First-principles data

Calculations on GaCoLa in P21/c, monoclinic with DFT-r2SCAN yield a bulk modulus of 71 GPa.